Calculated properties

rubidium lanthanum uranium sulfide (Rb₃La₃US₈) in R3̄m was studied in r²SCAN+rVV10 shifted to the HSE06 gap, where its computed offset of the absorption onset above the band gap equals 0.04 eV, its direct-transition absorption onset at α = 10 × 10⁴ cm⁻¹ equals 4.78 eV, its linear absorption coefficient (direct transitions, 589 nm) equals 0.00 per μm and its limiting efficiency of a 0.5-micrometre-thick solar cell based on the direct absorption spectrum equals 6.8 %.

CsLi6IrO6 in R-3m was studied in r²SCAN shifted to the HSE06 gap, where its computed offset of the absorption onset above the band gap equals 0.00 eV and its direct-transition absorption onset at α = 10 × 10⁴ cm⁻¹ equals 1.68 eV.